* Hg1 Mg3 N2 O1 [P4/mmm, no. 123]: CHGNet 0.3.0 (machine-learned potential) (remark: without LO-TO splitting) top zone-centre optical mode 564 1/cm
* NbCr2C2N [Amm2]: PET-OMat-S (machine-learned potential) (remark: without LO-TO splitting) top zone-centre optical mode 651 1/cm
* Eu2 Fe1 H6 [Fm-3m, no. 225]: r2SCAN (remark: without LO-TO splitting) top zone-centre optical mode 1613 1/cm
* Br4 Cs1 Rb1 Zn1 [P21/m, no. 11]: r2SCAN+rVV10 (remark: without LO-TO splitting) top zone-centre optical mode 230 1/cm